Simulation summary

With DFT (PBE), we obtain for CsCl-type RuTi an incompressibility of 215 GPa.
Calculations on RbYS4 (P4/nbm, #125) with r2SCAN+rVV10 yield a formation energy of -1.46 eV atom⁻¹.